Calculated properties

Formula & Space group & Method & Remark & Result \\
\hline
Yb$_2$Sn & P6$_3$/mmc & DFT (r2SCAN) & - & vibrational entropy (50 K) 33.0 J/(mol K); vibrational entropy (100 K) 73.2 J/(mol K); vibrational entropy (200 K) 121.5 J/(mol K); vibrational entropy (298 K) 150.6 J/(mol K); vibrational entropy (600 K) 202.5 J/(mol K); vibrational entropy (1000 K) 240.6 J/(mol K) \\
BaPt$_2$S$_4$ & P2$_1$/m & DFT (r2SCAN) & - & isochoric heat capacity (50 K) 53.2 J/(mol K); isochoric heat capacity (100 K) 95.2 J/(mol K); isochoric heat capacity (200 K) 140.0 J/(mol K); isochoric heat capacity (298 K) 156.1 J/(mol K); isochoric heat capacity (600 K) 169.4 J/(mol K); isochoric heat capacity (1000 K) 172.9 J/(mol K) \\
Ag$_3$AsSe$_4$ & Pmn2$_1$ & r²SCAN+rVV10, harmonic & - & top of the phonon spectrum by r2SCAN 283 cm⁻¹; vibrational entropy at 298 K by r2SCAN 358.4 J/(mol K); most imaginary phonon (negative, or 0 if there is none) by r2SCAN 0 cm⁻¹; mean frequency of Ag's vibrations by r2SCAN 75 cm⁻¹; mean force constant of Ag by r2SCAN with dispersion forces 51 N/m \\
FeSn$_2$ with 8 of 16 Sn atoms replaced by Sb & - & DFT (r2SCAN) & it fails the test of stability & volume change on forming from the elements -15.1 %; heat of formation 0.132 eV/atom; energy above competing phases 0.16 eV/atom \\
Chevrel-phase YMo6S8 & R-3 & DFT (r2SCAN) & - & vibrational entropy (50 K) 38 J/(mol K); vibrational entropy (100 K) 106 J/(mol K); vibrational entropy (200 K) 264 J/(mol K); vibrational entropy (298 K) 387 J/(mol K); vibrational entropy (600 K) 632 J/(mol K); vibrational entropy (1000 K) 819 J/(mol K) \\
Mg$_6$ZnGa$_2$ & Immm & DFT (r2SCAN) & - & energy above hull 87 meV/atom; cohesive energy 1.99 eV/atom; states at Fermi level 0.44 per eV per atom; unenhanced Sommerfeld coefficient 9.36 mJ/(mol K²); density 2.91 g/cm³ \\
Rh2PtAl3 & P4/mmm & PBEsol+DMFT & - & electronic heat capacity coefficient γ 7.812 mJ/(mol K²) \\
La2RhIrGe2 & Pmc21 & DFT (r2SCAN) & - & energy above hull 49 meV/atom; cohesive energy 5.61 eV/atom; states at Fermi level 0.51 per eV per atom; unenhanced Sommerfeld coefficient 7.20 mJ/(mol K²); density 9.57 g/cm³; formation energy with spin-orbit coupling -0.912 eV/atom \\